Within EAM (force field), rhombohedral intermetallic W₂Co₃Ni₃ (R32) is found to have a volume of the conventional unit cell (hexagonal axes, 24 atoms) of 301.6 Å³.

Within PET-OMat-S (machine-learned potential), orthorhombic cesium aluminum hydride CsAlH₂ (Cmcm) is found to have a volume of the conventional unit cell of 388.6 Å³ and a number of formula units Z of 4.

cubic tungsten manganese boride W₆Mn₆B (Fd-3m) was studied in GGA-PBE, where its volume of the conventional unit cell (Z = 8) equals 1343 Å³ and its volume per atom equals 12.91 Å³.

Within HSE, orthorhombic ZnHg₃S₃Te (Pmn2₁) is found to have a volume of the conventional unit cell of 422.8 Å³, a number of atoms in the cell of 16 and a volume per atom of 26.42 Å³.

CaMn4In8 (I4/mmm) was studied in r²SCAN, where its volume of the conventional unit cell (Z = 2) equals 560.6 Å³.

Within r²SCAN, monoclinic intermetallic Ta₂W₂Mo (Cm) is found to have a volume of the conventional unit cell (10 atoms) of 166.0 Å³ and a volume per atom of 16.60 Å³.

monoclinic molybdenum manganese nitride MoMnN (C2/c) was studied in GGA-PBE, where its volume of the conventional unit cell (Z = 4) equals 133.2 Å³.

Within r²SCAN, tetragonal intermetallic Mg₂Ni₂AuZn₅ (P4/mbm) is found to have a volume of the conventional unit cell (20 atoms) of 293.4 Å³.